DFT results

formula  space group  theory  intrinsic Seebeck coefficient at 600 K with DOS scattering [μV/K]  intrinsic Seebeck coefficient at 900 K with DOS scattering [μV/K]
cubic PoSr  Fm-3m  r2SCAN+SOC  231  117